Crystal	Symmetry	Case	Method	Remark	Result
NdCrOS2	No. 12	-	r²SCAN	-	total magnetic moment μ_tot excluding 4f electrons 3 μB per formula unit; magnetization excluding 4f moments 0.41 T
Ni5AuZn6	No. 65	-	r²SCAN	-	elastic stiffness C11 226 GPa; elastic stiffness C12 122 GPa; elastic stiffness C13 145 GPa; elastic stiffness C22 227 GPa; elastic stiffness C23 142 GPa; elastic stiffness C33 199 GPa
La6As5S	No. 12	-	r²SCAN+rVV10	-	Im ε_inter at ħω = 0.5 eV 0.53; Im ε_inter at ħω = 0.75 eV 0.16; Im ε_inter at ħω = 1 eV 0.07; Im ε_inter at ħω = 1.25 eV 0.61; Im ε_inter at ħω = 1.5 eV 3.6; Im ε_inter at ħω = 2 eV 7.6
CrNi14Cu	No. 123	-	r²SCAN	-	Ni–Ni nearest-neighbor distance 2.45 Å; nearest-neighbour bond length d(Cr–Ni) 2.47 Å; nearest-neighbour bond length d(Ni–Cu) 2.47 Å
In4NAs2Sb	No. 160	-	PBEsol	-	density of states N(E) averaged over approximately EF ± 0.2 eV 0.109 states/eV per atom
Zn4S2SeTe	P3m1	+2% uniaxial strain along [0001]	r²SCAN	-	a-axis length 3.968 Å; lattice parameter c 26.71 Å; crystal density 4.854 g cm⁻³; mean nearest-neighbor separation 2.407 Å; smallest first-neighbour distance of sulfur 2.340 Å; longest S–X distance (X = first-shell neighbor) 2.407 Å
tungsten digermanide (WGe2)	No. 62	-	PBEsol + spin-orbit coupling	-	superconducting Tc (mu* = 0.10) 0.00 K; superconducting Tc (mu* = 0.16) 0.00 K
RbPb2Br5	No. 140	-	MS2	-	E_f -1.15 eV/atom
CaZrN2	R-3m	at 300 K	r²SCAN	-	κL ∥ a (within one 100 nm grain) 11 W/mK; lattice thermal conductivity along the b axis within a single 100 nm grain 11 W/mK; c-axis κph within one 100 nm crystallite 5.5 W/mK
Ca3Cu3Ag	No. 12	-	r²SCAN	-	electron occupation of the 3d subshell per copper atom 9.9; band center ε_3d − EF of occupied Cu states -2.93 eV; electron occupation of the 4d subshell per silver atom 9.9; band center ε_4d − EF of occupied Ag states -5.31 eV
BaMn6O12	No. 12	-	r²SCAN+U	-	bulk modulus B0 142 GPa
K2CuIrH6	No. 164	-	PBEsol+SOC	-	mean atomic volume 13.6 Å³ per atom
BeZnGe2As4	No. 82	V_Zn, under the most favorable growth conditions for the defect	r²SCAN with HSE06 band edges	-	defect formation energy ΔHD,q (q = 0, EF = EV) 2.50 eV; defect formation energy ΔHD,q (q = -1, EF = EV) 2.52 eV; defect formation energy ΔHD,q (q = -2, EF = EV) 2.62 eV
wurtz-stannite Li2CdSiS4	-	Ag_Cd, under the most favorable growth conditions for the defect	r²SCAN with HSE06 band edges	further charges may be stable	defect formation enthalpy with the Fermi energy at midgap -0.10 eV
C9H10ClN3O	P-1	-	r²SCAN+rVV10	-	magnitude of the Cl quadrupole coupling constant 66.4 MHz; highest nuclear quadrupole resonance frequency of chlorine 33.3 MHz
Mg3CdTeS3	No. 160	+0.5% axial strain in the [11-20] direction	PBEsol	-	low-frequency dielectric constant 8.0